Calculated properties

spinel cadmium gallium oxide by r²SCAN → ε_elec from r2SCAN 4.11